{"formula": "tetragonal SrNiAsH", "sg": "No. 129", "xc": "DFT (r2SCAN)", "computed E_gap [eV]": 0.00}
{"formula": "monoclinic Cs3La2ScSe6", "sg": "No. 12", "xc": "r²SCAN+rVV10", "absolute value of eQV_zz/h at the scandium nucleus [MHz]": 1.27, "max. NQR freq. (Sc) [MHz]": 0.263}